Computed values

Formula & Space group & Case & Theory & Remark & Largest ratio of power factor to scattering time at 300 K [×10¹⁰ W/(m K² s)] & Largest ratio of power factor to scattering time at 600 K [×10¹⁰ W/(m K² s)] & Largest ratio of power factor to scattering time at 900 K [×10¹⁰ W/(m K² s)] \\
\hline
Sr$_{3}$Ta$_{6}$Si$_{4}$O$_{26}$ & P$\bar{6}$2m & holes & r²SCAN with spin–orbit coupling & The holes are so heavy that they may hop rather than move in bands, which the calculation assumes & 7.3 & 6.4 & 7.2 \\
Ba5Zn2(BO3)4F2 & C2/c & electrons & HSE06 with spin–orbit coupling & - & 3.1 & 7.5 & 11 \\